Simulation summary

1. CaAsS3 in P21/c: r2SCAN frequency ω of the strongest infrared-active mode 237 cm^-1, intensity of the strongest infrared line 222 km/mol, total infrared intensity 1423 km/mol, highest LO frequency of the IR-active modes 461 cm^-1
2. Y₆Ca₂BaO₁₂ in P6̄, #174: r2SCAN frequency ω of the strongest infrared-active mode 253 cm^-1, intensity of the strongest infrared line 4955 km/mol, total infrared intensity 17753 km/mol, highest LO frequency of the IR-active modes 633 cm^-1
3. MgSiF₆ in R3̄, #148: r2SCAN frequency ω of the strongest infrared-active mode 724 cm^-1, intensity of the strongest infrared line 1179 km/mol, total infrared intensity 2819 km/mol, highest LO frequency of the IR-active modes 863 cm^-1
4. Ni2InSbO6 in R3: r2SCAN+U and HSE06 frequency ω of the strongest infrared-active mode 417 cm^-1, intensity of the strongest infrared line 1432 km/mol, total infrared intensity 6097 km/mol, highest LO frequency of the IR-active modes 699 cm^-1
5. V₂O₄F in Cc, #9: r2SCAN+U and HSE06 frequency ω of the strongest infrared-active mode 859 cm^-1, intensity of the strongest infrared line 2230 km/mol, total infrared intensity 8995 km/mol, highest LO frequency of the IR-active modes 1044 cm^-1
6. Rb₅SiO₅H in C2/m, #12: r2SCAN frequency ω of the strongest infrared-active mode 855 cm^-1, intensity of the strongest infrared line 736 km/mol, total infrared intensity 4241 km/mol, highest LO frequency of the IR-active modes 3784 cm^-1
7. CoCu₂O₃ in Pmmn, #59: r2SCAN+U and HSE06 frequency ω of the strongest infrared-active mode 463 cm^-1, intensity of the strongest infrared line 1283 km/mol, total infrared intensity 2963 km/mol, highest LO frequency of the IR-active modes 634 cm^-1
8. BiLaO₄ in P2₁/c, #14: r2SCAN frequency ω of the strongest infrared-active mode 291 cm^-1, intensity of the strongest infrared line 837 km/mol, total infrared intensity 5202 km/mol, highest LO frequency of the IR-active modes 652 cm^-1